BiCuPdS<sub>3</sub> (010) surface (P2<sub>1</sub>2<sub>1</sub>2<sub>1</sub>), terminated by BiCuPdS<sub>3</sub> over BiCuPdS<sub>3</sub>, pattern: 1 of 2 that end so, from the bulk band edges; HSE06 hybrid DFT; E<sub>vac</sub> − E<sub>VBM</sub>: 5.8 eV
MgHg<sub>3</sub>Se<sub>4</sub> (110) surface (P-43m), terminated by MgHgSe<sub>2</sub> over Hg<sub>2</sub>Se<sub>2</sub>, from the bulk band edges; r2SCAN+rVV10; E<sub>vac</sub> − E<sub>VBM</sub>: 5.7 eV
Ag2Al2Se3S (C2), (20-1) surface, ending in Se over Al, from the bulk band edges; r2SCAN meta-GGA; E<sub>vac</sub> − E<sub>VBM</sub>: 6.2 eV
V9Te8 (P1), (100) surface, ending in 2 Te over V, from the bulk band edges; r2SCAN meta-GGA; E<sub>vac</sub> − E<sub>VBM</sub>: 5.0 eV
Sr<sub>2</sub>AuBi, slab model of the (110) surface, about 8 Å thick, with As for the outermost Bi; optB88-vdW; E<sub>vac</sub> − E<sub>VBM</sub>: 3.2 eV
Tl4V2O7 (P-3m1), (10-11) surface, ending in 2 O over Tl, from the bulk band edges; HSE06 hybrid DFT; E<sub>vac</sub> − E<sub>VBM</sub>: 6.0 eV
HgGa<sub>4</sub>P<sub>4</sub>Se (0001) surface (R3m), terminated by half a layer of Hg over Se, from the bulk band edges; HSE06 hybrid DFT; E<sub>vac</sub> − E<sub>VBM</sub>: 5.2 eV
CuMg<sub>2</sub>AlSe<sub>4</sub> (110) surface (I-42m), terminated by Mg<sub>2</sub>Se<sub>2</sub> over CuAlSe<sub>2</sub>, from the bulk band edges; HSE06 hybrid DFT; E<sub>vac</sub> − E<sub>VBM</sub>: 6.2 eV
Ba<sub>3</sub>In<sub>2</sub>(PO<sub>4</sub>)<sub>4</sub> (010) surface (P2<sub>1</sub>/c), terminated by 2 O over O, from the bulk band edges; HSE06 hybrid DFT; E<sub>vac</sub> − E<sub>VBM</sub>: 7.6 eV
ZnBeO2 (I-42d), (110) surface, ending in O over ZnBe, from the bulk band edges; r2SCAN meta-GGA; E<sub>vac</sub> − E<sub>VBM</sub>: 6.6 eV
disodium ditungstate (010) surface (Cmc2<sub>1</sub>), terminated by Na over O, from the bulk band edges; HSE06 hybrid DFT; E<sub>vac</sub> − E<sub>VBM</sub>: 7.5 eV
CaGeSiO<sub>5</sub> (110) surface (C2/c), terminated by O over Ca, from the bulk band edges; HSE06 hybrid DFT; E<sub>vac</sub> − E<sub>VBM</sub>: 8.8 eV
SrO2 (Immm), (100) surface, 18.9 Å film; PBEsol+D3(BJ); E<sub>vac</sub> − E<sub>VBM</sub>: 3.2 eV
dithallium selenide (0001) surface (P6<sub>3</sub>/mmc); r2SCAN+rVV10; E<sub>vac</sub> − E<sub>VBM</sub>: 4.2 eV
Ca4PNSe (Cmcm), (010) surface, ending in Ca over Ca and PSe, from the bulk band edges; r2SCAN meta-GGA; E<sub>vac</sub> − E<sub>VBM</sub>: 3.2 eV
Ba<sub>2</sub>LaNbO<sub>6</sub> (001) surface (C2/m), terminated by half a layer of La over O, from the bulk band edges; r2SCAN meta-GGA; E<sub>vac</sub> − E<sub>VBM</sub>: 3.2 eV
LaCu<sub>7</sub>O<sub>12</sub> (100) surface (Im-3), terminated by 2 O over 2 O and 4 Cu, from the bulk band edges; r2SCAN meta-GGA; E<sub>vac</sub> − E<sub>VBM</sub>: 6.8 eV
glaserite-type K<sub>3</sub>HoV<sub>2</sub>O<sub>8</sub> (0001) surface, terminated by half a layer of K over O, from the bulk band edges; r2SCAN meta-GGA (remark: 4f levels left out); E<sub>vac</sub> − E<sub>VBM</sub>: 6.4 eV
Hf2(CN2)N2 (P-3m1), (01-11) surface; r2SCAN meta-GGA; E<sub>vac</sub> − E<sub>VBM</sub>: 5.7 eV
BaCaCoN2 (C2/m), (001) surface, ending in Ba over N, from the bulk band edges; r2SCAN meta-GGA (remark: The ionisation energy lies outside the usual range, so it may be wrong); E<sub>vac</sub> − E<sub>VBM</sub>: 1.7 eV
rubidium ozonide (010) surface (P2<sub>1</sub>/c), terminated by O over O and Rb<sub>2</sub>O<sub>2</sub>, from the bulk band edges; HSE06 hybrid DFT; E<sub>vac</sub> − E<sub>VBM</sub>: 6.3 eV
SrTi<sub>2</sub>O<sub>5</sub> (001) surface (C2), terminated by half a layer of Sr over O, from the bulk band edges; r2SCAN meta-GGA; E<sub>vac</sub> − E<sub>VBM</sub>: 4.8 eV
SrCa<sub>3</sub>Sn<sub>2</sub> (011) surface (Pmc2<sub>1</sub>), terminated by Ca over Sn and Ca, from the bulk band edges; HSE06 hybrid DFT; E<sub>vac</sub> − E<sub>VBM</sub>: 3.0 eV
Ti3TaO8 (P2), (001) surface, ending in 2 O over Ta, from the bulk band edges; r2SCAN meta-GGA; E<sub>vac</sub> − E<sub>VBM</sub>: 4.3 eV
SrZr<sub>4</sub>(AsO<sub>4</sub>)<sub>6</sub> (01-12) surface (R-3), terminated by As over O, from the bulk band edges; HSE06 hybrid DFT; E<sub>vac</sub> − E<sub>VBM</sub>: 8.5 eV
ilmenite-type zinc tin trioxide (0001) surface, 4.7 Å film; HSE06@PBE; E<sub>vac</sub> − E<sub>VBM</sub>: 8.0 eV
red copper oxide (021) surface (Cmcm), terminated by half a layer of Cu over Cu and O, from the bulk band edges; r2SCAN meta-GGA; E<sub>vac</sub> − E<sub>VBM</sub>: 4.9 eV [measured: Cu2O (Pn-3m): surface ionisation energy 5.4 eV]
CaGeO3 perovskite (Pnma), (100) surface, ending in 2 O over Ca, from the bulk band edges; r2SCAN meta-GGA; E<sub>vac</sub> − E<sub>VBM</sub>: 7.2 eV
Li6Nb2O7 (P-1), (1-20) surface, ending in Li over Li4Nb2O7, from the bulk band edges; r2SCAN meta-GGA; E<sub>vac</sub> − E<sub>VBM</sub>: 2.5 eV
CdHg<sub>2</sub>Zn<sub>2</sub>Se<sub>5</sub> (11-20) surface (R3m), 8.4 Å film; r2SCAN+rVV10; E<sub>vac</sub> − E<sub>VBM</sub>: 5.8 eV
Ba<sub>2</sub>MgF<sub>6</sub> (100) surface (I4/mmm), 4.0 Å film; WC; E<sub>vac</sub> − E<sub>VBM</sub>: 7.8 eV
RbNTeO<sub>3</sub>F<sub>4</sub> (010) surface (P-1), terminated by F over F and O, from the bulk band edges; r2SCAN meta-GGA; E<sub>vac</sub> − E<sub>VBM</sub>: 7.5 eV